Calculated properties

Formula; Symmetry; Case; Functional; Remark; CBM effective mass [mₑ]
Zr4S7Te; R3m; -; HSE; -; 0.30
Cd2Al2S2Se3; P-3m1, no. 164; -; HSE06+D3(BJ); doubtful; 0.31
Ag3InAl2Se6; I-4; at 6 GPa; r²SCAN; -; 0.16
Y2As4O9; P-1; -; r²SCAN; -; 2.00
FeGa2GeO6; C2/c, no. 15; -; r2SCAN+U; -; 0.30
CaMgSi; F-43m, no. 216; -; LDA; -; 0.36
La3YS8; P1, no. 1; -; vdW-DF-C09; -; 0.44
Sb3O4I; P4/mmm, no. 123; -; r²SCAN; -; 0.22
Na2UHfN4; P2/m, no. 10; -; r²SCAN; -; 2.60
C9H9ClO3; P2_1, no. 4; at 1 GPa; r2SCAN+D3(BJ); doubtful: two programs disagree under rVV10; 5.96
PbRe2O8; P31m, no. 157; -; r²SCAN; -; 8.00
Pb3Be3S2Se4; Cm, no. 8; -; mBJ; -; 1.34
K2TlVSe4; I-42m; -; r²SCAN; -; 1.28
Pb4PoS3; Amm2, no. 38; -; r2SCAN+rVV10; -; 0.22
SiSe2; C2221; -; AM05; -; 1.36
C6H10Cu4I4N8S2; P-1, no. 2; -; r2SCAN+rVV10; -; 13.00
C6FI2N3O6; C2, no. 5; at 1 GPa; HISS; doubtful; 6.45
Rb4KNaBi2; P-6m2, no. 187; -; r2SCAN+D4; doubtful: the gap is so narrow that the bands may be inverted; 0.09
SrBaO4; C2/m, no. 12; -; HLE17; doubtful; 0.91
SnGe2SiTe8; P-4, no. 81; -; TASK; -; 0.40
CsAgBr2; P4/nmm, no. 129; -; WC; -; 0.26
Cd3Hg2Zn3S8; P3m1, no. 156; -; optB88-vdW; -; 0.09
SrO2; Pa-3, no. 205; -; TM; -; 1.89
CaNpCl6; C2/m, no. 12; -; r2SCAN+rVV10; -; 11.00